Computed values

Calculations on C8H10BLiO10 [P-1, #2] with r2SCAN+rVV10 yield a C11 of 33.4 GPa, a C12 of 7.9 GPa, a C13 of 6.5 GPa, a C22 of 17.2 GPa, a C23 of 6.4 GPa and a C33 of 23.5 GPa.
Calculations on TaFe4In [F-43m, #216] with r2SCAN yield a G-modulus of 92.5 GPa, an E-modulus of 234 GPa, a Poisson's ratio of 0.27, a D_calc of 10.4 g/cc, a bulk modulus of elasticity of 168 GPa and a universal anisotropy index A^U of 0.17.
With r2SCAN+SOC, we obtain for valence-band holes in sodium cyanamide (Na2CN2) [C2/m, #12] a 300 K Seebeck coefficient when doped to 1e+18 carriers per cubic centimeter of 714 μV/K, a 300 K Seebeck coefficient when doped to 1e+19 carriers per cubic centimeter of 517 μV/K, a 300 K Seebeck coefficient when doped to 1e+20 carriers per cubic centimeter of 330 μV/K and a 300 K Seebeck coefficient when doped to 1e+21 carriers per cubic centimeter of 188 μV/K.
With r2SCAN+rVV10, we obtain for hexagonal strontium(10-11) grown on monoclinic magnesium molybdate (110) a smallest cross-interface atomic separation of 2.32 angstrom and an interface dipole potential of -0.850 eV.
With RPA+ on HSE06's orbitals, we obtain for interstitial Fe (Fe(i)) diffusion in ordered ferroelectric Hf0.5Zr0.5O2 (neutral, unpaired electrons: 2) (remark: this method missed its lab check) an energy barrier to migration along [1 0 0] of 1.71 eV.
Calculations on D023-ZrGa3 [I4/mmm, #139] with r2SCAN yield a 1D u_rms(Zr) at 0 K of 0.034 angstrom and a 1D u_rms(Ga) at 0 K of 0.044 angstrom.
With r2SCAN+rVV10, we obtain for AgAl5Se8 [P-42m] (at 300 K) a lattice heat conductivity of 2.7 W/(m K), an isotope-pure lattice thermal conductivity (LTC) of 2.7 W/(m K), a lattice contribution to the thermal conductivity with 100 nm grains of 1.9 W/(m K), a thermal diffusivity of the lattice of 1.7 mm²/s, a CV per unit volume of 1.53 MJ/(m³ K) and a heat-capacity-weighted anharmonic phonon linewidth as a percentage of frequency of 1.7.
With r2SCAN, we obtain for a (012)-oriented surface of Nb6Sn5 [Immm, #71] an E_surf of 1.56 J m-2.
With r2SCAN+rVV10, we obtain for BaSeS2 [C2/c] an effective mass of electrons at an angle of 17° to [10−1] of 0.23 m_0, a me* along b of 0.60 m_0 and an effective mass of electrons at an angle of 13° to [101] of 1.1 m_0.
Calculations on TaCo2Cu [P4/mmm, #123] with r2SCAN yield an unscreened intraband plasma energy of 2.19 eV, a lowest bare plasma energy over all polarisations of 2.07 eV, an energy of the lowest plasmon mode of 17.85 eV, an absorptance averaged over the solar spectrum in the opaque limit of 39 %, a light transmittance τv of a 10 nm layer of 11 % and a width of the hyperbolic region of 0.00 eV.
With r2SCAN, we obtain for Cu4Zn3Ga [P4/mmm, #123] a resistivity–mean free path product along the worst axis of 9.30 ×10⁻¹⁶ Ω m².
With r2SCAN+rVV10, we obtain for BaAu3As3 [Pm-3n, #223] an enthalpy of formation of -0.35 eV/atom.
Calculations on copper(II) selenate (CuSeO4) [P21/m, #11] with r2SCAN yield an O a-axis RMS displacement at 298 K of 0.098 angstrom, an RMS atomic displacement (O, b axis, 298 K) of 0.102 angstrom and an rms thermal displacement of O atoms parallel to c at 298 K of 0.107 angstrom.
With r2SCAN+rVV10 with HSE06 band edges, we obtain for cubic zirconia(111) covered by orthorhombic CaPtO3(010) a valence band offset (CaPtO3 relative to ZrO2) of 0.77 eV and a conduction band offset (CaPtO3 relative to ZrO2) of -1.11 eV.
With r2SCAN+U shifted to the HSE06 gap, we obtain for K2VF5·H2O [C2/c, #15] an index of refraction along b at a wavelength of 589 nm of 1.42, an index of refraction at 589 nm along a principal axis tilted 42° from a of 1.44 and a RI at 589 nm (34° from the c axis) of 1.47.
With r2SCAN+SOC, we obtain for ScNbS4 [C2/m, #12] (remark: The undoped crystal's own electrons and holes change the coefficient by 10 μV/K or more up to 10²⁰ per cm³ at 300 K, up to 10²⁰ at 600 K and up to 10²⁰ at 900 K, and the second set's often at heavier doping and lower temperature too. Those values, of which some even have their sign reversed, hang on the gap, and on giving electrons and holes the same relaxation time. r2SCAN usually makes a gap too narrow. HSE06 gives these bands a gap of 0.32 eV) an undoped thermopower at 300 K with ∇T along the direction of best electrical conduction of -182 μV/K, an undoped thermopower at 600 K with ∇T along the direction of best electrical conduction of -166 μV/K, an undoped thermopower at 900 K with ∇T along the direction of best electrical conduction of -142 μV/K, an intrinsic Seebeck coefficient along the second most conductive axis at 300 K of 180 μV/K, an intrinsic Seebeck coefficient along the second most conductive axis at 600 K of 160 μV/K and an intrinsic Seebeck coefficient along the second most conductive axis at 900 K of 158 μV/K.